When Sr3Zn6Ga3PbGe2 (Fmm2) is calculated with LDA (remark: doubtful: it includes the strain energy of another functional's geometry), the heat of formation is -0.4 eV/atom. We ran r²SCAN+rVV10 on Fd-3m MgAl2O4(110) on Pm-3m SrTiO3(110) and found that its work per unit area to separate the interface into two free surfaces is 2.73 J m⁻², its d$_{min}$ (film–substrate) is 1.83 angstrom and its interfacial dipole is 0.508 eV. When a S substitutional on O (SO) in non-crystalline Hf$_{33.33}$O$_{66.67}$ (at.%) is calculated with HSE06 (remark: this method failed its lab check; a learned potential made the glass), the standard deviation of the thermodynamic transition level ε(+1/0) with respect to the VBM, over sites is 0.38 eV and the standard deviation of the thermodynamic transition level ε(0/-1) with respect to the VBM, over sites is 0.23 eV. When Ti$_{4}$Co$_{2}$Al$_{5}$ (#10) is calculated with r2SCAN, the principal component of the electric field gradient at the cobalt site is 7.16 ×10²¹ V/m², the electric field gradient asymmetry η at the cobalt nucleus is 0.24, the absolute value of the nuclear quadrupole coupling constant of cobalt is 72.7 MHz and the highest ν$_{NQR}$(Co) is 15.5 MHz. We ran r2SCAN on Pt$_{8}$GaAl$_{2}$ (#71) and found that its occupation n_3p per Al atom is 2.2 and its centroid of the occupied Al 3p PDOS (E$_{F}$ = 0) is -4.58 eV. When BiZnO$_{2}$F (#99) is calculated with r²SCAN+rVV10, the heat of formation is -1.8 eV/atom. When LaMgAl$_{4}$ (#191) is calculated with r2SCAN, the hyperbolic window width is 0.00 eV and the average interband contribution to Im(ε) in the 800–2500 nm range is 55. We ran r2SCAN on the (111) surface plane of antiferroelectric NaCN (#59) (C termination above Na) and found that its E − E$_{VBM}$ of occupied surface states is 0.13 eV and its direction-averaged surface stress (tensile positive) is 0.1 N/m. We ran r2SCAN on Ba$_{4}$Cu (#87) and found that its density of states at the Fermi level is 0.90 per eV per atom. We ran r²SCAN + spin-orbit coupling on SrBiGaO$_{5}$ (#15) and found that its S (undoped, 900 K) is -797 μV/K. When La6CO2N3 (C2/m) is calculated with r2SCAN, the occupation n_2p per O atom is 4.8, the centroid of the occupied O 2p PDOS (E$_{F}$ = 0) is -4.42 eV, the occupation n_2p per N atom is 4.0 and the centroid of the occupied N 2p PDOS (E$_{F}$ = 0) is -2.45 eV. When TaTe$_{3}$ (#63) is calculated with r2SCAN, the square root of the mean-square Fermi velocity is 0.49 ×10⁶ m/s, the electron–phonon coupling-weighted log-average phonon energy ħω_log is 10 meV, the α²F(ω)/ω-weighted RMS phonon energy is 13 meV, the λ⟨ω²⟩ is 82 meV², the phonon energy at which the cumulative electron-phonon coupling λ(ω) reaches half its total is 11 meV and the maximum phonon energy is 23 meV. When Ag$_{3}$Zn$_{7}$Al$_{2}$ (#10) is calculated with r2SCAN, the minimum Zn–Zn interatomic distance is 2.51 angstrom, the nearest-neighbour bond length d(Zn–Al) is 2.60 angstrom, the nearest-neighbour bond length d(Ag–Zn) is 2.61 angstrom and the minimum Ag–Ag interatomic distance is 2.75 angstrom. When Cs2UI4Br2 (P-1) is calculated with r²SCAN+U, the spin splitting between the valence band edges is 0.29 eV and the opposite-spin conduction band edge above the CBM is 1.07 eV. We ran r2SCAN on non-crystalline Zr$_{50}$Ta$_{10}$B$_{5}$N$_{35}$ (at.%) (remark: a learned potential made the glass; some cells are partly ordered; this method failed its lab check) and found that its thermal conductivity κ at 100 K is 1.23 W/m-K, its thermal conductivity κ at 150 K is 1.75 W/m-K, its thermal conductivity κ at 200 K is 2.23 W/m-K, its thermal conductivity κ at 250 K is 2.71 W/m-K, its thermal conductivity κ at 400 K is 4.14 W/m-K and its thermal conductivity κ at 500 K is 5.10 W/m-K. We ran LDA on KAgC$_{2}$ (#123) and found that its lowest zone-center optical phonon frequency (negative if imaginary) is 68.27 cm⁻¹. When CsAgGeF$_{6}$ (#149) is calculated with r²SCAN+rVV10, the magnetic moment is 0.0 Bohr magnetons per atom. When a Hf substitutional on Ti (HfTi) (site 1 of 7) in Ti$_{7}$WC$_{6}$N$_{2}$ (#6) (1 of 14 replaced) is calculated with HSE06, the substitution energy is 0.5 eV. We ran r²SCAN+rVV10 on InPSe2S2 (P1) (at 300 K) and found that its frequency below which phonons contribute 50% of κ$_{L}$ in 100 nm grains is 39 cm⁻¹ and its frequency below which phonons contribute 90% of κ$_{L}$ in 100 nm grains is 60 cm⁻¹. We ran r2SCAN on SiAs (#160) and found that its modulus of elasticity in shear is 21 GPa and its Young modulus is 50 GPa. We ran r²SCAN+rVV10 on non-crystalline (Ta$_{2}$O$_{5}$)$_{0.491}$(Ga$_{2}$O$_{3}$)$_{0.263}$(HfO$_{2}$)$_{0.246}$ (remark: a learned potential made the glass; this method failed its lab check; its conductivities tend to be low) and found that its thermal conductivity at 100 K from Allen-Feldman theory is 0.349 W/m-K, its thermal conductivity at 150 K from Allen-Feldman theory is 0.465 W/m-K, its thermal conductivity at 200 K from Allen-Feldman theory is 0.551 W/m-K, its thermal conductivity at 250 K from Allen-Feldman theory is 0.615 W/m-K, its thermal conductivity at 400 K from Allen-Feldman theory is 0.726 W/m-K and its thermal conductivity at 500 K from Allen-Feldman theory is 0.763 W/m-K. We ran r2SCAN on Pb$_{2}$As$_{2}$O$_{7}$ (#12) and found that its energy spacing of the two uppermost valence bands is 0.89 eV. We ran r2SCAN on Cs$_{3}$AlGe$_{2}$O$_{7}$ (#15) and found that its calculated band-gap energy is 4.3 eV. We ran r2SCAN on MnPd$_{3}$O$_{8}$ (#166) and found that its maximum phonon frequency is 633 cm⁻¹, its highest longitudinal-optic mode frequency at the Brillouin zone centre is 625 cm⁻¹, its average phonon frequency is 423 cm⁻¹, its Debye temperature from the mean phonon frequency is 811 K, its largest frequency gap in the phonon band structure is 24 cm⁻¹ and its ZPE is 78.6 meV/atom.